{"formula": "Zn2SiSe4", "sg": "I-42m", "xc": "DFT-r2SCAN", "shallow-donor binding energy in the hydrogenic effective-mass approximation [meV]": 41.8, "donor Bohr radius [Å]": 19.1, "static dielectric constant for point-charge screening": 9.0}
{"formula": "Al2AgLiSe4", "sg": "I-4", "xc": "DFT-r2SCAN", "shallow-donor binding energy in the hydrogenic effective-mass approximation [meV]": 54.2, "donor Bohr radius [Å]": 17.4, "static dielectric constant for point-charge screening": 7.6}